First-principles data

Q: What does r2SCAN+D3(BJ) give for KrF3 (P21/c)?
A: The cell volume V is 259.7 Å³ and the number of formula units Z is 4.